Calculations on Ca3CdN in Pm-3m with DFT-r2SCAN yield a number of 4d electrons per cadmium atom in filled states of 10, a Cd 4d-band center vs. VBM (occupied states) of -8.62 eV, a number of 2p electrons per nitrogen atom in filled states of 4.9 and a N 2p-band center vs. VBM (occupied states) of -1.65 eV.

With r²SCAN+rVV10, we obtain for Ca(111)/rock salt-type TiN(110) a work of separation W_sep of 2.69 J m⁻², a metal–substrate work of adhesion Wa (not exceeding 2σ_metal) of 1.12 J m⁻², a Young–Dupré contact angle of 0 deg and an equilibrium interface separation deq of 1.83 Å.